{"compound": "AgPu(PO4)2", "space_group": "P-1", "method": "DFT (r2SCAN)", "energy separation to the next valence band of the same spin [eV]": 0.10}
{"compound": "NaHoWO4(SeO4)", "space_group": "I-4", "method": "DFT (r2SCAN)", "CB1–CB2 separation [eV]": 0.09, "effective hole mass [m_0]": 6.2, "mh* (DOS) [m_0]": 19, "valence band effective density of states Nv at 300 K [per cm³]": 2e+21}
{"compound": "wurtzite ZnTe", "space_group": "P63mc", "system": "Te vacancy", "method": "hybrid DFT (HSE06)", "remark": "further charges may be stable", "transition level (0/+2) above Ev [eV]": 0.91, "transition level (0/+2) below Ec [eV]": 1.43, "transition level (−2/0) above Ev [eV]": 1.61, "transition level (−2/0) below Ec [eV]": 0.73}
{"compound": "Sr5LaMg6", "space_group": "Immm", "method": "DFT (r2SCAN)", "ħω_p (intraband, unscreened) [eV]": 2.80, "minimum Drude plasma frequency over polarization directions [eV]": 2.51, "lowest bulk plasmon energy [eV]": 9.41, "plasmonic quality factor −ε1/ε2 at 633 nm": 0.50, "fraction of incident sunlight absorbed by an opaque specimen [%]": 38, "daylight transmittance of a 10 nm film [%]": 41}
{"compound": "KZn4P3", "space_group": "R-3m", "system": "interstitial H, in the growth that favours it most", "method": "r²SCAN with HSE06 band edges", "formation energy (charge +1, Fermi level at VBM) [eV]": 0.85, "formation energy (charge -1, Fermi level at VBM) [eV]": 2.35}
{"compound": "PdAu2O4", "space_group": "P4/ncc", "method": "DFT (r2SCAN)", "electric field gradient (EFG) Vzz at oxygen nuclei [×10²¹ V/m²]": -17.3, "quadrupole asymmetry parameter for oxygen": 0.25, "O quadrupolar coupling constant CQ (absolute value) [MHz]": 10.7, "frequency of the uppermost O NQR line [MHz]": 3.17}
{"compound": "I-42d CuInTe2(110) on P3221 SiO2(01-11)", "method": "r²SCAN+rVV10", "interfacial work of separation [J m-2]": 0.0665, "shortest interfacial contact distance [Å]": 1.99, "dipole-induced potential shift at the interface [eV]": -0.818}
{"compound": "Zn3BeS4", "space_group": "I-42m", "system": "Ni(Zn) defect, site 2a at 0 0 0, in the growth that favours it most", "method": "r²SCAN with HSE06 band edges", "formation energy (charge +1, Fermi level at VBM) [eV]": -0.04, "formation energy (charge 0, Fermi level at VBM) [eV]": 0.40, "formation energy (charge -1, Fermi level at VBM) [eV]": 2.72, "formation energy (charge -2, Fermi level at VBM) [eV]": 6.76}
{"compound": "WVMo2S8", "space_group": "P-6m2", "method": "HSE06+D3(BJ)", "cell volume per atom [Å³ per atom]": 16.6}
{"compound": "KPb2PuBr8", "space_group": "P2/m", "method": "r²SCAN+rVV10", "calculated bandgap [eV]": 1.03}
{"compound": "In2Se", "space_group": "C2/m", "method": "hybrid DFT (HSE06)", "calculated bandgap [eV]": 0.00}
{"compound": "C14H17NO2", "space_group": "P21", "method": "r²SCAN+rVV10", "electron effective mass along [010] [m_0]": 2.8, "me* at 20° from a [m_0]": 8.7, "effective mass of electrons at an angle of 20° to the normal of the ab plane [m_0]": 19}